Cd4Zn2S5Te (Cm), Te_Cd^0 (site 3 of 4), 24-atom cell, μi = μi(pure element)
functional: SevenNet-l3i5 (machine-learned potential)
formation energy: 2.07 eV